Crystal & Theory & Cell volume [Å³] & Number of formula units Z \\
\hline
L10 AgPd & DFT-PBEsol & 30.99 & 1 \\